Simulation summary

According to r²SCAN, Am2O2Cl (P-3m1) has an absorption of a small sphere in water (400 to 700 nm) of 6.1 μm²/μm³.
According to r²SCAN, Y₂Ni₆B (Fm3̄m) has an absorption of a small sphere in water (400 to 700 nm) of 14 μm²/μm³ and an absorption of a small sphere in water (700 to 1350 nm) of 4.5 μm²/μm³.
According to r²SCAN, Mg₃VIr₄ (P4/mmm) has an absorption of a small sphere in water (400 to 700 nm) of 9.7 μm²/μm³ and an absorption of a small sphere in water (700 to 1350 nm) of 4.2 μm²/μm³.
At the r²SCAN level, Sc₂Fe₃Cu (P6₃/mmc) shows an absorption of a small sphere in water (400 to 700 nm) of 16 μm²/μm³ and an absorption of a small sphere in water (700 to 1350 nm) of 5.2 μm²/μm³.
According to r²SCAN, CsCl-type TiRh has an absorption of a small sphere in water (400 to 700 nm) of 9.7 μm²/μm³ and an absorption of a small sphere in water (700 to 1350 nm) of 9.4 μm²/μm³.
At the r²SCAN level, Mg₈Pd₂Sn₃ (Cmmm) shows an absorption of a small sphere in water (400 to 700 nm) of 14 μm²/μm³ and an absorption of a small sphere in water (700 to 1350 nm) of 3.1 μm²/μm³.
At the r²SCAN level, La₂IrAuC (P4/mmm) shows an absorption of a small sphere in water (400 to 700 nm) of 23 μm²/μm³ and an absorption of a small sphere in water (700 to 1350 nm) of 7.5 μm²/μm³.
According to r²SCAN, YZn9Al2 (I41/amd) has an absorption of a small sphere in water (400 to 700 nm) of 7.5 μm²/μm³ and an absorption of a small sphere in water (700 to 1350 nm) of 2.6 μm²/μm³.
At the r²SCAN level, MgZnGa3 (P21/m) shows an absorption of a small sphere in water (400 to 700 nm) of 5.5 μm²/μm³ and an absorption of a small sphere in water (700 to 1350 nm) of 1.5 μm²/μm³.
According to r²SCAN, HfCo₃Si₂ (P6/mmm) has an absorption of a small sphere in water (400 to 700 nm) of 15 μm²/μm³ and an absorption of a small sphere in water (700 to 1350 nm) of 5.6 μm²/μm³.
At the r²SCAN level, Rh₃CuZn₄ (I4/mmm) shows an absorption of a small sphere in water (400 to 700 nm) of 20 μm²/μm³ and an absorption of a small sphere in water (700 to 1350 nm) of 5.4 μm²/μm³.
At the r²SCAN level, Nb₄AlSnC₂ (P6̄m2) shows an absorption of a small sphere in water (400 to 700 nm) of 13 μm²/μm³ and an absorption of a small sphere in water (700 to 1350 nm) of 5.8 μm²/μm³.
According to r²SCAN, SrMg₂Si₂ (I4/mmm) has an absorption of a small sphere in water (400 to 700 nm) of 11 μm²/μm³ and an absorption of a small sphere in water (700 to 1350 nm) of 2.6 μm²/μm³.
According to r²SCAN, Mg₃Cu₄Ga₂ (C2/m) has an absorption of a small sphere in water (400 to 700 nm) of 19 μm²/μm³ and an absorption of a small sphere in water (700 to 1350 nm) of 2.7 μm²/μm³.
According to r²SCAN, Nb2WGa2 (P4/mbm) has an absorption of a small sphere in water (400 to 700 nm) of 11 μm²/μm³ and an absorption of a small sphere in water (700 to 1350 nm) of 5.1 μm²/μm³.
According to r²SCAN, Mn₃Ni (P4/mmm) has an absorption of a small sphere in water (400 to 700 nm) of 15 μm²/μm³ and an absorption of a small sphere in water (700 to 1350 nm) of 8.5 μm²/μm³.
According to r²SCAN, Ti4N3S (P63/mmc) has an absorption of a small sphere in water (400 to 700 nm) of 31 μm²/μm³ and an absorption of a small sphere in water (700 to 1350 nm) of 3.2 μm²/μm³.
At the r²SCAN level, Sr₂Rh₄PdSb₃ (P4̄m2) shows an absorption of a small sphere in water (400 to 700 nm) of 23 μm²/μm³ and an absorption of a small sphere in water (700 to 1350 nm) of 6.8 μm²/μm³.
At the r2SCAN+rVV10 level, PtTeSe (P3m1) shows an absorption of a small sphere in water (400 to 700 nm) of 12 μm²/μm³ and an absorption of a small sphere in water (700 to 1350 nm) of 4.1 μm²/μm³.
According to r²SCAN, Ag₃BO₃ (R32) has an absorption of a small sphere in water (400 to 700 nm) of 10 μm²/μm³ and an absorption of a small sphere in water (700 to 1350 nm) of 4.7 μm²/μm³.
According to r²SCAN, ScZr₂AgN (P4/mmm) has an absorption of a small sphere in water (400 to 700 nm) of 16 μm²/μm³ and an absorption of a small sphere in water (700 to 1350 nm) of 5.7 μm²/μm³.
According to r²SCAN, ScMnCoC₂ (I4̄m2) has an absorption of a small sphere in water (400 to 700 nm) of 17 μm²/μm³ and an absorption of a small sphere in water (700 to 1350 nm) of 5.9 μm²/μm³.
At the r²SCAN level, BaMg2In2 (P4/mmm) shows an absorption of a small sphere in water (400 to 700 nm) of 23 μm²/μm³ and an absorption of a small sphere in water (700 to 1350 nm) of 5.2 μm²/μm³.
According to r²SCAN, MgHfCo₂ (P4/mmm) has an absorption of a small sphere in water (400 to 700 nm) of 14 μm²/μm³ and an absorption of a small sphere in water (700 to 1350 nm) of 4.8 μm²/μm³.